tetragonal CoPtCu3Al3 in P4mm, No. 99, using the CoPtNi3Al3 cell parameters
functional: DFT (r2SCAN)
transverse speed of sound in a polycrystal: 2.912 km/s
elastic Debye temperature: 426.7 K

trigonal ordered Zr0.75Ti0.25Pd3 in P-3m1, No. 164
functional: SevenNet-l3i5 (machine-learned potential)
transverse speed of sound in a polycrystal: 2.192 km/s
elastic Debye temperature: 290.8 K

Ir2Si in Fm-3m
functional: HSEsol
transverse speed of sound in a polycrystal: 1.826 km/s
elastic Debye temperature: 253.9 K

monoclinic Ni6CuAgSnPb11 in Pm, No. 6
functional: SevenNet-0 (machine-learned potential)
transverse speed of sound in a polycrystal: 1.297 km/s
elastic Debye temperature: 153.8 K

ZnCd3As8 in P-3m1
functional: DFT (PBEsol)
transverse speed of sound in a polycrystal: 1.775 km/s
elastic Debye temperature: 216.0 K

orthorhombic ordered K0.5Rb0.5ClF in Cmcm, No. 63
functional: HSE03
transverse speed of sound in a polycrystal: 1.613 km/s
elastic Debye temperature: 185.9 K

tetragonal HfTa3 in P4/mmm, No. 123
functional: DFT (r2SCAN)
transverse speed of sound in a polycrystal: 1.804 km/s
elastic Debye temperature: 227.1 K

Al4Se5S in P1
functional: PET-OMAD-S+D3(BJ) (machine-learned potential)
transverse speed of sound in a polycrystal: 2.534 km/s
elastic Debye temperature: 295.8 K

CdPb5Se6 in C2/m
functional: DFT (PBEsol)
transverse speed of sound in a polycrystal: 1.770 km/s
elastic Debye temperature: 195.2 K

Sr4Sn2Si3Ge in Cm
functional: PET-OMat-S (machine-learned potential)
transverse speed of sound in a polycrystal: 2.312 km/s
elastic Debye temperature: 252.4 K

ZrVCo in Imma
functional: DFT (PBEsol)
transverse speed of sound in a polycrystal: 2.803 km/s
elastic Debye temperature: 384.3 K

rhombohedral AuSnBi in R-3m, No. 166
functional: rVV10
transverse speed of sound in a polycrystal: 0.790 km/s
elastic Debye temperature: 86.01 K

monoclinic ordered CuGaTe0.5S1.5 in C2, No. 5
functional: PET-MAD-S 1.6 (machine-learned potential)
transverse speed of sound in a polycrystal: 2.500 km/s
elastic Debye temperature: 303.7 K

rhombohedral Ag2PtF6 in R-3, No. 148
functional: DFT (PBEsol)
remark: doubtful: two programs disagree under PBEsol
transverse speed of sound in a polycrystal: 0.932 km/s
elastic Debye temperature: 128.6 K

orthorhombic B4NP2As in Pmm2, No. 25
functional: DFT (PBEsol)
transverse speed of sound in a polycrystal: 6.164 km/s
elastic Debye temperature: 923.7 K

triclinic Li2MgSnSe3S in P1, No. 1
functional: DFT (PBEsol)
transverse speed of sound in a polycrystal: 1.881 km/s
elastic Debye temperature: 216.3 K